Computed values

* β-trigermanium tetranitride in P6_3/m: r²SCAN wavenumber of the most intense infrared band 761 cm^-1, integrated intensity of the strongest infrared absorption band 3966 km/mol, total IR intensity 7284 km/mol, maximum polar LO phonon wavenumber 931 cm^-1
* Ag1 S2 Y1 in P-42_1m: r²SCAN wavenumber of the most intense infrared band 200 cm^-1, integrated intensity of the strongest infrared absorption band 911 km/mol, total IR intensity 1941 km/mol, maximum polar LO phonon wavenumber 328 cm^-1
* columbite nickel(II) niobate: PBEsol+U wavenumber of the most intense infrared band 665 cm^-1, integrated intensity of the strongest infrared absorption band 1580 km/mol, total IR intensity 11989 km/mol, maximum polar LO phonon wavenumber 868 cm^-1
* L-SbOF in Pnma: r2SCAN+rVV10 and r2SCAN wavenumber of the most intense infrared band 288 cm^-1, integrated intensity of the strongest infrared absorption band 641 km/mol, total IR intensity 2106 km/mol, maximum polar LO phonon wavenumber 664 cm^-1
* Ge5Si11 in P1: r²SCAN wavenumber of the most intense infrared band 165 cm^-1, integrated intensity of the strongest infrared absorption band 0.72 km/mol, total IR intensity 12.1 km/mol, maximum polar LO phonon wavenumber 499 cm^-1
* YScO3 (yttrium orthoscandate) in P6_3/mmc: r²SCAN wavenumber of the most intense infrared band 313 cm^-1, integrated intensity of the strongest infrared absorption band 2041 km/mol, total IR intensity 4888 km/mol, maximum polar LO phonon wavenumber 696 cm^-1
* K1 Nd1 S4 Si1 in P2_1: r2SCAN+rVV10 and r2SCAN wavenumber of the most intense infrared band 567 cm^-1, integrated intensity of the strongest infrared absorption band 503 km/mol, total IR intensity 2224 km/mol, maximum polar LO phonon wavenumber 596 cm^-1
* B6 Ba1 F2 O24 Si3 Y6 in P3m1: r²SCAN wavenumber of the most intense infrared band 1119 cm^-1, integrated intensity of the strongest infrared absorption band 6579 km/mol, total IR intensity 34721 km/mol, maximum polar LO phonon wavenumber 1240 cm^-1
* La2 S2 Se1 in P-3m1: r2SCAN+rVV10 and r2SCAN wavenumber of the most intense infrared band 240 cm^-1, integrated intensity of the strongest infrared absorption band 1316 km/mol, total IR intensity 2343 km/mol, maximum polar LO phonon wavenumber 316 cm^-1
* Cs1 F1 H3 O3 P1 in P2_1/c: r2SCAN+rVV10 and r2SCAN wavenumber of the most intense infrared band 1990 cm^-1, integrated intensity of the strongest infrared absorption band 2609 km/mol, total IR intensity 11193 km/mol, maximum polar LO phonon wavenumber 2832 cm^-1
* Ag2 F6 Ni1 Zn1 in P-1: r2SCAN+U and HSE06 wavenumber of the most intense infrared band 188 cm^-1, integrated intensity of the strongest infrared absorption band 304 km/mol, total IR intensity 2064 km/mol, maximum polar LO phonon wavenumber 503 cm^-1
* Ca1 Co2 F6 in P-31m: r2SCAN+U and HSE06 wavenumber of the most intense infrared band 368 cm^-1, integrated intensity of the strongest infrared absorption band 1173 km/mol, total IR intensity 2120 km/mol, maximum polar LO phonon wavenumber 514 cm^-1